{"formula": "K8Ag8Bi7GaCl40", "sg": "P-1, triclinic", "xc": "HSEsol", "volume of the unit cell [Å³]": 1935, "number of atoms in the cell": 64}
{"formula": "HfZrO4", "sg": "P21/m", "xc": "SevenNet-l3i5 (machine-learned potential)", "volume of the unit cell [Å³]": 138.2, "number of atoms in the cell": 12, "volume per atom [Å³]": 11.52}
{"formula": "vacancy-ordered double perovskite K2SnBr6", "sg": "Fm-3m, cubic", "xc": "PET-OMat-S+D3(BJ) (machine-learned potential)", "cell volume [Å³]": 1181, "number of formula units Z": 4}
{"formula": "Co2Fe6VO8(PO4)3", "sg": "Pm, monoclinic", "xc": "r²SCAN+U", "cell volume (Z = 1) [Å³]": 362.6}
{"formula": "Au5Si", "sg": "P-62m", "xc": "DFT-PBEsol", "unit-cell volume (Z = 1) [Å³]": 100.2, "volume per atom [Å³]": 16.69}
{"formula": "intermetallic Y2TiAl3", "sg": "R-3m, rhombohedral", "xc": "DFT (r2SCAN)", "volume of the unit cell (hexagonal axes, Z = 3) [Å³]": 377.6, "volume per atom [Å³]": 20.98}
{"formula": "MnP-type RhGe", "xc": "PET-OMAD-S (machine-learned potential)", "conventional cell volume [Å³]": 118.6, "number of formula units Z": 4}
{"formula": "IrPd2AgO6 (iridium palladium silver oxide)", "sg": "R3, rhombohedral", "xc": "MS1", "unit cell volume (hexagonal axes) [Å³]": 356.3, "number of atoms in the cell": 30}
{"formula": "ZnAs2 (zinc arsenide)", "sg": "P43212, tetragonal", "xc": "r²SCAN+D3(BJ)-ATM", "unit-cell volume (Z = 8) [Å³]": 551.8}
{"formula": "SnGeSi2O8", "sg": "Immm, orthorhombic", "xc": "DFT-PBEsol", "volume of the unit cell (24 atoms) [Å³]": 224.2, "volume per atom [Å³]": 9.340}
{"formula": "Y2ZnO2 (yttrium zinc oxide)", "sg": "I4/mmm, tetragonal", "xc": "DFT (r2SCAN)", "cell volume [Å³]": 180.7, "number of formula units Z": 2}
{"formula": "L21 Mn2VAl", "xc": "HSEsol", "unit-cell volume [Å³]": 232.5, "number of atoms in the cell": 16, "volume per atom [Å³]": 14.53}